Am₄O₁₀Zr (space group R3̄m, rhombohedral)
functional: HSE
calculated electronic band gap: 0.83 eV